Computed values

According to r²SCAN, TaMoC (No. 164) has a unit cell volume (6 atoms) of 78.72 Å³. At the r²SCAN level, Sc3As2 (Pnma) shows a unit cell volume (20 atoms) of 409.0 Å³ and a volume per atom of 20.45 Å³. At the HSE06 level, HfAu₄Zn (No. 2) shows a unit cell volume of 105.3 Å³, a number of formula units Z of 1 and a volume per atom of 17.55 Å³. At the PBEsol level, ThRu₂Ge₂ (No. 139) shows a cell volume V (Z = 2) of 178.5 Å³. According to PBEsol, Ti₂Pt₆B (No. 225) has a unit-cell volume (Z = 4) of 520.2 Å³ and a volume per atom of 14.45 Å³. At the r²SCAN level, K₂LiF₃ (No. 15) shows a volume of the conventional unit cell of 377.8 Å³ and a number of atoms in the cell of 24. According to r²SCAN, Mg3CrO6 (R-3) has a unit cell volume (hexagonal axes, Z = 6) of 606.0 Å³. At the r²SCAN level, Sc₂Ag₄Zn₃ (No. 69) shows a volume of the conventional unit cell (Z = 4) of 611.6 Å³. At the PET-OMat-S+D3(BJ) (machine-learned potential) level, Sc₃Cu (No. 62) (remark: doubtful) shows a unit-cell volume of 316.3 Å³ and a number of atoms in the cell of 16. At the PBEsol level, moganite (SiO₂) shows a unit cell volume of 468.8 Å³, a number of atoms in the cell of 36 and a volume per atom of 13.02 Å³. According to GFN1-xTB (tight binding), InAl₂P₃ (No. 119) has a volume of the unit cell of 277.0 Å³ and a number of formula units Z of 2. At the vdW-DF2 level, MgCaO₂ (No. 166) shows a unit cell volume (hexagonal axes, Z = 3) of 145.8 Å³. According to PET-OMAD-S (machine-learned potential), Cu2HgSiSe4 (I-42m) has a unit-cell volume (16 atoms) of 352.2 Å³. At the PBEsol level, TaPt₃ (No. 123) shows a volume of the unit cell of 61.98 Å³, a number of atoms in the cell of 4 and a volume per atom of 15.49 Å³. According to PET-MAD-S 1.6 (machine-learned potential), Sc6RuGe2 (P-62m) has a conventional cell volume (Z = 1) of 183.8 Å³ and a volume per atom of 20.42 Å³. According to LDA, PdAgBr₆ (No. 12) has a unit cell volume of 406.4 Å³ and a number of atoms in the cell of 16. At the r²SCAN level, U2Mn3FeGe4 (C2/m) shows a conventional cell volume (40 atoms) of 724.0 Å³. According to r²SCAN, Fe₅Ni (No. 65) has a unit-cell volume (Z = 2) of 139.4 Å³. At the r2SCAN+rVV10 level, NaTl2YCl6 (I4/m) shows a unit cell volume of 558.6 Å³ and a number of formula units Z of 2. According to SevenNet-l3i5 (machine-learned potential), Y₆O (No. 162) has a unit cell volume (7 atoms) of 188.4 Å³. According to r²SCAN, Ti₄O₅ (No. 87) has a cell volume V of 180.2 Å³, a number of atoms in the cell of 18 and a volume per atom of 10.01 Å³. At the PBEsol+D3 level, Al2PAs (P3m1) shows a unit cell volume of 171.3 Å³ and a number of formula units Z of 2. According to r2SCAN+rVV10, K₃AgCl₄ (No. 160) has a volume of the unit cell (hexagonal axes) of 701.3 Å³, a number of formula units Z of 3 and a volume per atom of 29.22 Å³. At the r²SCAN level, Nb₃V₂Ge (No. 65) shows a volume of the conventional unit cell (12 atoms) of 190.8 Å³. At the PBEsol level, IrCuGa₆ (No. 187) shows a volume of the unit cell (8 atoms) of 128.0 Å³ and a volume per atom of 16.00 Å³. According to PBEsol, SrMg2Ti2O7 (Imm2) has a unit cell volume of 264.8 Å³ and a number of formula units Z of 2. According to r²SCAN, Zn₃CoF₈ (No. 12) has a conventional cell volume (Z = 2) of 278.0 Å³. According to rVV10, GdN (Fm-3m) has a conventional cell volume (Z = 4) of 125.9 Å³. At the r²SCAN level, SrNb2O5 (P4/mmm) shows a volume of the unit cell of 650.4 Å³, a number of atoms in the cell of 48 and a volume per atom of 13.55 Å³. According to SCAN, gamma-MoC (P-6m2) has a unit cell volume (2 atoms) of 20.54 Å³. At the r2SCAN+rVV10 level, BaAgAuSe2 (Cmme) shows a unit-cell volume (20 atoms) of 502.4 Å³ and a volume per atom of 25.12 Å³. At the r²SCAN level, SrRhGeN (No. 129) shows a unit-cell volume of 142.1 Å³ and a number of formula units Z of 2.